At the DFT-r2SCAN level, SrAu3 in Pmmm shows a reflectance (450 nm) of 49 %, a reflectance (550 nm) of 50 %, a reflectance (633 nm) of 50 % and a reflectance (650 nm) of 50 %.
At the DFT-r2SCAN level, Mg2HfPd3 in Cmmm shows a reflectance (450 nm) of 51 %, a reflectance (550 nm) of 62 %, a reflectance (633 nm) of 66 % and a reflectance (650 nm) of 66 %.
At the DFT-r2SCAN level, TaRh2Pt in P4/mmm shows a reflectance (450 nm) of 60 %, a reflectance (550 nm) of 62 %, a reflectance (633 nm) of 59 % and a reflectance (650 nm) of 57 %.
According to r2SCAN+rVV10, SiBiP in P3m1 has a reflectance (450 nm) of 41 %, a reflectance (550 nm) of 37 %, a reflectance (633 nm) of 26 % and a reflectance (650 nm) of 27 %.
According to DFT-r2SCAN, Hf2PbC MAX phase has a reflectance (450 nm) of 50 %, a reflectance (550 nm) of 48 %, a reflectance (633 nm) of 48 % and a reflectance (650 nm) of 48 %.
At the DFT-r2SCAN level, Zr3NbN3 in Cmcm shows a reflectance (450 nm) of 49 %, a reflectance (550 nm) of 53 %, a reflectance (633 nm) of 53 % and a reflectance (650 nm) of 54 %.
According to DFT-r2SCAN, Ta2RuRh in I4/mmm has a reflectance (450 nm) of 59 %, a reflectance (550 nm) of 54 %, a reflectance (633 nm) of 52 % and a reflectance (650 nm) of 51 %.
At the DFT-r2SCAN level, Ca3Zn3Ga2 in Cmcm shows a reflectance (450 nm) of 55 %, a reflectance (550 nm) of 61 %, a reflectance (633 nm) of 63 % and a reflectance (650 nm) of 63 %.
According to DFT-r2SCAN, Mg6IrAg5 in Immm has a reflectance (450 nm) of 72 %, a reflectance (550 nm) of 66 %, a reflectance (633 nm) of 70 % and a reflectance (650 nm) of 72 %.
According to DFT-r2SCAN, Ba6Au5Bi in Immm has a reflectance (450 nm) of 33 %, a reflectance (550 nm) of 45 %, a reflectance (633 nm) of 47 % and a reflectance (650 nm) of 48 %.
According to DFT-r2SCAN, BaPtZn2Ga in Imm2 has a reflectance (450 nm) of 55 %, a reflectance (550 nm) of 68 %, a reflectance (633 nm) of 68 % and a reflectance (650 nm) of 68 %.
According to DFT-r2SCAN, SrTaO3 in Imma has a reflectance (450 nm) of 5 %, a reflectance (550 nm) of 15 %, a reflectance (633 nm) of 77 % and a reflectance (650 nm) of 82 %.
At the DFT-r2SCAN level, Pd4In3Ga in R3 shows a reflectance (450 nm) of 52 %, a reflectance (550 nm) of 62 %, a reflectance (633 nm) of 64 % and a reflectance (650 nm) of 64 %.
At the DFT-r2SCAN level, Sr2PtAu in P21/m shows a reflectance (450 nm) of 39 %, a reflectance (550 nm) of 44 %, a reflectance (633 nm) of 41 % and a reflectance (650 nm) of 41 %.
According to DFT-r2SCAN, Zr2Ni14Si3 in R-3m has a reflectance (450 nm) of 59 %, a reflectance (550 nm) of 63 %, a reflectance (633 nm) of 65 % and a reflectance (650 nm) of 66 %.
According to DFT-r2SCAN, MgCuAl in Cmcm has a reflectance (450 nm) of 71 %, a reflectance (550 nm) of 68 %, a reflectance (633 nm) of 67 % and a reflectance (650 nm) of 66 %.
According to DFT-r2SCAN, CrMn6Ge6 in P6/mmm has a reflectance (450 nm) of 48 %, a reflectance (550 nm) of 51 %, a reflectance (633 nm) of 52 % and a reflectance (650 nm) of 52 %.
According to DFT-r2SCAN, Ca2LaZn4Si4 in Immm has a reflectance (450 nm) of 53 %, a reflectance (550 nm) of 44 %, a reflectance (633 nm) of 44 % and a reflectance (650 nm) of 43 %.
At the DFT-r2SCAN level, Sc2InN in P63/mmc shows a reflectance (450 nm) of 41 %, a reflectance (550 nm) of 49 %, a reflectance (633 nm) of 52 % and a reflectance (650 nm) of 51 %.
At the DFT-r2SCAN level, TaIr3 in P63/mmc shows a reflectance (450 nm) of 54 %, a reflectance (550 nm) of 53 %, a reflectance (633 nm) of 52 % and a reflectance (650 nm) of 51 %.
According to DFT-r2SCAN, Sc2Zn15Ga2 in R-3m has a reflectance (450 nm) of 67 %, a reflectance (550 nm) of 61 %, a reflectance (633 nm) of 60 % and a reflectance (650 nm) of 59 %.
At the DFT-r2SCAN level, Zr3Zn11 in Immm shows a reflectance (450 nm) of 43 %, a reflectance (550 nm) of 48 %, a reflectance (633 nm) of 53 % and a reflectance (650 nm) of 54 %.
At the DFT-r2SCAN level, Y3Zn4Si2 in C2/m shows a reflectance (450 nm) of 44 %, a reflectance (550 nm) of 43 %, a reflectance (633 nm) of 51 % and a reflectance (650 nm) of 53 %.
According to DFT-r2SCAN, W4Al11 in P-1 has a reflectance (450 nm) of 47 %, a reflectance (550 nm) of 47 %, a reflectance (633 nm) of 47 % and a reflectance (650 nm) of 47 %.
According to DFT-r2SCAN, LaCuGa2Al4 in P4/mmm has a reflectance (450 nm) of 56 %, a reflectance (550 nm) of 53 %, a reflectance (633 nm) of 55 % and a reflectance (650 nm) of 56 %.
According to DFT-r2SCAN, V2FeCo9 in P4/mmm has a reflectance (450 nm) of 61 %, a reflectance (550 nm) of 63 %, a reflectance (633 nm) of 68 % and a reflectance (650 nm) of 68 %.
At the DFT-r2SCAN level, HfPd4Au3 in P4/mmm shows a reflectance (450 nm) of 66 %, a reflectance (550 nm) of 64 %, a reflectance (633 nm) of 63 % and a reflectance (650 nm) of 62 %.
According to DFT-r2SCAN, Nb3Mo2Au in P4/mmm has a reflectance (450 nm) of 54 %, a reflectance (550 nm) of 62 %, a reflectance (633 nm) of 65 % and a reflectance (650 nm) of 66 %.
According to DFT-r2SCAN, Mg6RuZn12 in R-3 has a reflectance (450 nm) of 69 %, a reflectance (550 nm) of 72 %, a reflectance (633 nm) of 73 % and a reflectance (650 nm) of 73 %.
At the DFT-r2SCAN level, CaNi2Si3 in Cmcm shows a reflectance (450 nm) of 48 %, a reflectance (550 nm) of 54 %, a reflectance (633 nm) of 56 % and a reflectance (650 nm) of 56 %.
According to DFT-r2SCAN, BaIn4Ga3 in P4/mmm has a reflectance (450 nm) of 68 %, a reflectance (550 nm) of 64 %, a reflectance (633 nm) of 63 % and a reflectance (650 nm) of 63 %.
According to DFT-r2SCAN, YNiSiN in P4/nmm has a reflectance (450 nm) of 30 %, a reflectance (550 nm) of 27 %, a reflectance (633 nm) of 23 % and a reflectance (650 nm) of 22 %.